K3LaO6Sb2 [#164] / HSE06 / theoretical band gap E_g: 4.06 eV
TiPN3 [Amm2], at 600 K / r²SCAN / percentage ratio of third-order to harmonic forces under classical thermal sampling: 17 / percentage contribution of four-phonon processes to the scattering of heat-carrying phonons: 19 / coherences' conductivity κ_C as a percentage of total lattice thermal conductivity: 7
PS2ScSe2 [#2] / r2SCAN+rVV10 / occupied S 3p band center relative to the valence band maximum: -2.76 eV
AlNi4U [#216], +2% biaxial strain in the (001) plane / LDA+SOC / theoretical band gap E_g: 0.00 eV
sulvanite-type Cu3Te4V [#215], at 300 K / r2SCAN+rVV10 / lattice thermal conductivity: 6.8 W m-1 K-1 / isotopically pure lattice thermal conductivity: 7.0 W m-1 K-1 / κ_lat (grain size 100 nm): 3.2 W m-1 K-1 / lattice thermal diffusivity: 4.3 mm²/s / C_V/V: 1.57 MJ/(m³ K) / anharmonic phonon linewidth as a percentage of phonon frequency (weighted by heat capacity): 0.76
Ba3Nb2O9Sr [#164], +1.2% uniaxial strain along [11-20] / HSE06 / theoretical lowest direct band-gap energy E_dir: 4.468 eV
Ge4NiPt3Ti4 [#215] / r²SCAN / cell volume per atom: 16.9 A^3/atom
InNi2Y [#51] / r²SCAN / bulk elastic modulus: 99 GPa
Hf3O8Zr [#121] / r²SCAN / net magnetization: 0.00 μ_B/atom
AgAl5NbTi [#123] / r²SCAN / theoretical band gap E_g: 0.00 eV
AgF4Zn [#14] / r²SCAN / second-order elastic constant C44: 19.4 GPa / second-order elastic constant C55: 25.2 GPa / second-order elastic constant C66: 61.3 GPa / second-order elastic constant C15: 15.9 GPa / second-order elastic constant C25: 2.0 GPa / second-order elastic constant C35: 22.0 GPa
AlAsMg2N4 [#82], temperature: 300 / r2SCAN+rVV10 / κ_L,c(300 K) from DFT (r2SCAN) + phonon BTE: 64.88 W m-1 K-1